SnPbGe2Te6 [P312], +1% biaxial strain in the (0001) plane by rVV10 -> near-Fermi-level density of states (DOS, window half-width ≈ 0.2 eV) 0.494 states/eV per atom, elastic strain energy 1.310 meV atom⁻¹, mean in-plane normal stress in the tension-positive convention 0.569 GPa
Sc4P3S [Cmmm], biaxially strained by -1.6% in the (100) plane by GGA-PBEsol -> near-Fermi-level density of states (DOS, window half-width ≈ 0.2 eV) 0.208 states/eV per atom, elastic strain energy 6.642 meV atom⁻¹, mean in-plane normal stress in the tension-positive convention -3.730 GPa
nickel gallium antimonide Ni5Ga2Sb [I4/mmm], (100) surface, film 9.3 angstroms in thickness by DFT-LDA (remark: doubtful: the average over energy may be far from the value at the Fermi level itself, and can even change the other way) -> near-Fermi-level density of states (DOS, window half-width ≈ 0.2 eV) 0.642 states/eV per atom
zinc nickel sulfide ZnNi3S4 [P-43m] by OFR2 -> near-Fermi-level density of states (DOS, window half-width ≈ 0.2 eV) 0.869 states/eV per atom
magnesium tin antimonide Mg4SnSb [P4/mmm], (101) surface, film 3.9 angstroms in thickness by BEEF-vdW -> near-Fermi-level density of states (DOS, window half-width ≈ 0.2 eV) 0.450 states/eV per atom
intermetallic Au3Ag2 [C2/m] by GGA-PBEsol -> near-Fermi-level density of states (DOS, window half-width ≈ 0.2 eV) 0.265 states/eV per atom, Hill shear modulus 32.43 GPa, Hill-averaged Young's modulus 90.79 GPa, Poisson's ratio from the Hill-averaged bulk and shear moduli 0.400, speed of sound (longitudinal, polycrystalline) 3.497 km s⁻¹, transverse elastic wave velocity in the polycrystal 1.428 km s⁻¹
titanium aluminum nitride Ti2AlN [P6_3/mmc], uniaxially strained by -1% along [1-100] by TPSS -> near-Fermi-level density of states (DOS, window half-width ≈ 0.2 eV) 0.462 states/eV per atom
intermetallic CaPdPtGa2 [I-4m2] by r2SCAN-L -> near-Fermi-level density of states (DOS, window half-width ≈ 0.2 eV) 0.481 states/eV per atom
intermetallic ZrAl7 [Fm-3m] by GAM (remark: doubtful) -> near-Fermi-level density of states (DOS, window half-width ≈ 0.2 eV) 0.542 states/eV per atom
Hf4ZnC2S [P-6m2] by vdW-DF2 -> near-Fermi-level density of states (DOS, window half-width ≈ 0.2 eV) 0.497 states/eV per atom
ThCuPO [P4/nmm], biaxially strained by +2% in the (110) plane by HSE -> near-Fermi-level density of states (DOS, window half-width ≈ 0.2 eV) 0.018 states/eV per atom
ordered InZrSe1.5S1.5 [Pm], +3% biaxial (001) strain at constant perpendicular cell length by r²SCAN -> near-Fermi-level density of states (DOS, window half-width ≈ 0.2 eV) 0.669 states/eV per atom, elastic strain energy 8.072 meV atom⁻¹, mean in-plane normal stress in the tension-positive convention 1.059 GPa
intermetallic HfRhPt [Imm2], at the lattice parameters of TaRhPt by r2SCAN+SOC -> near-Fermi-level density of states (DOS, window half-width ≈ 0.2 eV) 0.753 states/eV per atom, average Fermi velocity 3.479 10⁵ m/s
SrCaBr2 [R-3m], -3% uniaxial strain along [1-100] by BLYP -> near-Fermi-level density of states (DOS, window half-width ≈ 0.2 eV) 0.533 states/eV per atom, average Fermi velocity 3.296 10⁵ m/s, elastic strain energy 2.111 meV atom⁻¹, tension-positive uniaxial stress -0.512 GPa
HfTa4C3N [Cm], uniaxial strain ∥ [100]: +1%, transverse dimensions constant by DFT-LDA -> near-Fermi-level density of states (DOS, window half-width ≈ 0.2 eV) 0.435 states/eV per atom
(010)-oriented intermetallic Ru3NiAl6 surface [Amm2], film 6.5 angstroms in thickness by DFT-LDA -> near-Fermi-level density of states (DOS, window half-width ≈ 0.2 eV) 0.607 states/eV per atom
intermetallic YNi3Al2 [Cmmm] by GGA-PBEsol -> near-Fermi-level density of states (DOS, window half-width ≈ 0.2 eV) 0.753 states/eV per atom
Sb3Te4 [R-3m] by HSE06+D3(BJ) (remark: doubtful) -> near-Fermi-level density of states (DOS, window half-width ≈ 0.2 eV) 0.393 states/eV per atom
intermetallic La2Ir3CuGa4 [P-4m2], biaxially strained by +2% in the (110) plane by optB88-vdW -> near-Fermi-level density of states (DOS, window half-width ≈ 0.2 eV) 0.705 states/eV per atom
intermetallic Mg3Ru2In2 [R-3m] by r²SCAN -> near-Fermi-level density of states (DOS, window half-width ≈ 0.2 eV) 0.350 states/eV per atom, Hill shear modulus 45.98 GPa, Hill-averaged Young's modulus 117.8 GPa, elastic stiffness c11 185.8 GPa, elastic stiffness c12 96.42 GPa, elastic stiffness c13 26.34 GPa
Co3BSn [Pm-3m] by DFT-LDA -> near-Fermi-level density of states (DOS, window half-width ≈ 0.2 eV) 0.635 states/eV per atom
tin phosphide SnP [R3m] by r²SCAN -> near-Fermi-level density of states (DOS, window half-width ≈ 0.2 eV) 0.038 states/eV per atom
chromium aluminum boride Cr2AlB [P6_3/mmc], uniaxially strained by +1.6% along [11-20] by HSE -> near-Fermi-level density of states (DOS, window half-width ≈ 0.2 eV) 0.172 states/eV per atom, elastic strain energy 0.491 meV atom⁻¹, tension-positive uniaxial stress 2.064 GPa
intermetallic RuCuGa2 [P4/mmm] by r²SCAN -> near-Fermi-level density of states (DOS, window half-width ≈ 0.2 eV) 0.428 states/eV per atom, average Fermi velocity 6.046 10⁵ m/s, elastic stiffness c11 278.4 GPa, elastic stiffness c12 95.99 GPa, elastic stiffness c13 148.5 GPa, elastic stiffness c33 243.4 GPa
A15 V3Co, uniaxially strained by -2% along [001] by TASK -> near-Fermi-level density of states (DOS, window half-width ≈ 0.2 eV) 0.599 states/eV per atom
rutile NbO2 [P42/mnm] by AM05 -> near-Fermi-level density of states (DOS, window half-width ≈ 0.2 eV) 0.508 states/eV per atom
intermetallic LaTi2PdAu [I4mm], at the lattice parameters of LaTi2PdRh by MS-B86bl -> near-Fermi-level density of states (DOS, window half-width ≈ 0.2 eV) 1.097 states/eV per atom
intermetallic PdAuIn [R-3m] by rev-vdW-DF2 -> near-Fermi-level density of states (DOS, window half-width ≈ 0.2 eV) 0.424 states/eV per atom
Cu2MoI6 [R-3] by rev-vdW-DF2 -> near-Fermi-level density of states (DOS, window half-width ≈ 0.2 eV) 0.551 states/eV per atom, DOS spin polarization near E_F 91.79 %, maximum local spin moment 1.765 Bohr magnetons
lithium rhodium nickel carbide LiRh2NiC [P4/mmm] by r²SCAN -> near-Fermi-level density of states (DOS, window half-width ≈ 0.2 eV) 0.808 states/eV per atom
Sr2Rh3Pt [R-3m], at 2.5 GPa by r²SCAN -> near-Fermi-level density of states (DOS, window half-width ≈ 0.2 eV) 0.804 states/eV per atom
intermetallic TaRh3, (111)-oriented slab, ca. 11 Å thick, outermost rhodium exchanged for cobalt by GGA-PBEsol -> near-Fermi-level density of states (DOS, window half-width ≈ 0.2 eV) 1.036 states/eV per atom, DOS spin polarization near E_F -37.66 %, maximum local spin moment 1.252 Bohr magnetons